HSE06 + spin-orbit coupling run on Ge₂S₃ (Pnma) finished: electrical conductivity per relaxation time σ/τ of the undoped material at 600 K = 0.00093 ×10¹⁸ per Ω m s, electrical conductivity per relaxation time σ/τ of the undoped material at 900 K = 0.037 ×10¹⁸ per Ω m s
r2SCAN + spin-orbit coupling run on Ag₂GaAlO₄ (P-3m1) finished: electrical conductivity per relaxation time σ/τ of the undoped material at 900 K = 0.0019 ×10¹⁸ per Ω m s
HSE06 + spin-orbit coupling run on BaAu₂GeSeS₃ (P1) finished: intrinsic σ/τ along the most conductive axis at 900 K = 0.00066 ×10¹⁸ per Ω m s, undoped conductivity-to-relaxation-time ratio in the second most conductive principal direction at 900 K = 0.00053 ×10¹⁸ per Ω m s, undoped electrical conductivity over relaxation time along the third principal axis at 900 K = 0.00047 ×10¹⁸ per Ω m s
r2SCAN + spin-orbit coupling run on CuIn₃P₂Te₂ (P-4m2) (remark: The undoped crystal's own electrons and holes change the coefficient by 10 μV/K or more up to 10¹⁹ per cm³ at 600 K and up to 10¹⁹ at 900 K, and the second set's often at heavier doping and lower temperature too. Those values, of which some even have their sign reversed, hang on the gap, and on giving electrons and holes the same relaxation time. r2SCAN usually makes a gap too narrow. HSE06 gives these bands a gap of 0.66 eV) finished: electrical conductivity per relaxation time σ/τ of the undoped material at room temperature = 0.011 ×10¹⁸ per Ω m s, electrical conductivity per relaxation time σ/τ of the undoped material at 600 K = 0.27 ×10¹⁸ per Ω m s, electrical conductivity per relaxation time σ/τ of the undoped material at 900 K = 0.96 ×10¹⁸ per Ω m s